Simulation summary

With r2SCAN+rVV10, we obtain for YB (Cmcm) a width of the hyperbolic region of 0.00 eV and an average imaginary part of the interband relative permittivity (800–2500 nm) of 18. With r2SCAN meta-GGA, we obtain for AlAg2La8 (C2/m, #12) a width of the hyperbolic region of 0.00 eV and an average imaginary part of the interband relative permittivity (800–2500 nm) of 53. With r2SCAN meta-GGA, we obtain for Al12Pd7Sr2 (P-6, #174) a width of the hyperbolic region of 0.00 eV and an average imaginary part of the interband relative permittivity (800–2500 nm) of 37. Calculations on PtZr3P (Cmcm, #63) with r2SCAN meta-GGA yield a width of the hyperbolic region of 0.00 eV and an average imaginary part of the interband relative permittivity (800–2500 nm) of 40. Calculations on Zr2Ba3S6 (R-3c, #167) with r2SCAN+rVV10 yield a width of the hyperbolic region of 0.45 eV and an average imaginary part of the interband relative permittivity (800–2500 nm) of 5.4. With r2SCAN meta-GGA, we obtain for ZrScLa2As4 (P2/m, #10) a width of the hyperbolic region of 0.00 eV and an average imaginary part of the interband relative permittivity (800–2500 nm) of 3.7. With r2SCAN meta-GGA, we obtain for NiInSn3 (C2/m) a width of the hyperbolic region of 0.00 eV and an average imaginary part of the interband relative permittivity (800–2500 nm) of 81. With r2SCAN meta-GGA, we obtain for SnRh2Y (I4/mmm, #139) a width of the hyperbolic region of 0.11 eV and an average imaginary part of the interband relative permittivity (800–2500 nm) of 18. Calculations on RuSrSb2 (P4/nmm, #129) with r2SCAN+rVV10 yield a width of the hyperbolic region of 0.43 eV and an average imaginary part of the interband relative permittivity (800–2500 nm) of 17. Calculations on Pd2Rh3La (P6/mmm, #191) with r2SCAN meta-GGA yield a width of the hyperbolic region of 0.00 eV and an average imaginary part of the interband relative permittivity (800–2500 nm) of 48. Calculations on CoFeP (P-62m, #189) with r2SCAN meta-GGA yield a width of the hyperbolic region of 0.00 eV and an average imaginary part of the interband relative permittivity (800–2500 nm) of 33. With r2SCAN meta-GGA, we obtain for Mg17Y2 (R-3m, #166) a width of the hyperbolic region of 0.00 eV and an average imaginary part of the interband relative permittivity (800–2500 nm) of 62.